trigonal InAlPSb (P3m1, No. 156) | PET-MAD-S 1.6 (machine-learned potential) | unit cell volume: 108.8 Å³ | number of atoms in the cell: 4